Nb12NiIn3 [Pmmm, orthorhombic] was studied in DFT (r2SCAN), where its heat of formation equals -0.04 eV/atom.

Hf3Zr3TaOs2 [I4mm, tetragonal] was studied in DFT (r2SCAN), where its heat of formation equals -0.27 eV/atom.

Within DFT (r2SCAN), KBeScF6 [P21/m, monoclinic] is found to have a heat of formation of -3.78 eV/atom.

Tl2Cu3PdF12 [C2] was studied in DFT (r2SCAN), where its heat of formation equals -1.81 eV/atom.

Within DFT (r2SCAN), CaRhSiN [P4/nmm, tetragonal] is found to have a heat of formation of -1.19 eV/atom.

Y8PTe4S3 [R-3m, rhombohedral] was studied in r2SCAN+rVV10, where its heat of formation equals -1.92 eV/atom.

Ta2ZrTiSi4 [Pm] was studied in PET-OMAD-S (machine-learned potential), where its heat of formation equals -0.74 eV/atom.

Within DFT (r2SCAN), La4B2N5 [C2/m] is found to have a heat of formation of -1.53 eV/atom.